Simulation summary

At the r²SCAN+SOC level, CdCu$_{2}$O$_{4}$ [I4$_{1}$/amd, no. 141] (remark: The undoped crystal's own electrons and holes change the coefficient by 10 μV/K or more up to 10¹⁹ per cm³ at 600 K and up to 10²⁰ at 900 K, and the second set's often at heavier doping and lower temperature too. Those values, of which some even have their sign reversed, hang on the gap, and on giving electrons and holes the same relaxation time. r2SCAN usually makes a gap too narrow. HSE06 gives these bands a gap of 2.40 eV) shows an undoped thermopower S at 600 K with relaxation time inversely proportional to the DOS of -628 uV/K and an undoped thermopower S at 900 K with relaxation time inversely proportional to the DOS of -447 uV/K. According to HSE06+SOC, TaPtAl [F-43m] has an undoped thermopower S at 600 K with relaxation time inversely proportional to the DOS of -784 uV/K and an undoped thermopower S at 900 K with relaxation time inversely proportional to the DOS of -518 uV/K. At the HSE06+SOC level, CaZnSi [P63/mmc] shows an undoped thermopower S at 300 K with relaxation time inversely proportional to the DOS of 98 uV/K, an undoped thermopower S at 600 K with relaxation time inversely proportional to the DOS of 83 uV/K and an undoped thermopower S at 900 K with relaxation time inversely proportional to the DOS of 71 uV/K. At the r²SCAN+SOC level, BaCu$_{2}$GeS$_{3}$Se [P1, no. 1] (remark: The undoped crystal's own electrons and holes change the coefficient by 10 μV/K or more up to 10¹⁸ per cm³ at 900 K, and the second set's often at heavier doping and lower temperature too. Those values hang on the gap, and on giving electrons and holes the same relaxation time. r2SCAN usually makes a gap too narrow. HSE06 gives these bands a gap of 1.60 eV) shows an undoped thermopower S at 600 K with relaxation time inversely proportional to the DOS of -394 uV/K and an undoped thermopower S at 900 K with relaxation time inversely proportional to the DOS of -288 uV/K. At the r²SCAN+SOC level, Na3AlAs2 [Ibam] shows an undoped thermopower S at 900 K with relaxation time inversely proportional to the DOS of -778 uV/K. At the r²SCAN+SOC level, Ba5Sb3F [I4/mcm] (remark: The undoped crystal's own electrons and holes change the coefficient by 10 μV/K or more up to 10¹⁸ per cm³ at 900 K, and the second set's often at heavier doping and lower temperature too. Those values hang on the gap, and on giving electrons and holes the same relaxation time. r2SCAN usually makes a gap too narrow. HSE06 gives these bands a gap of 0.95 eV) shows an undoped thermopower S at 900 K with relaxation time inversely proportional to the DOS of 41 uV/K.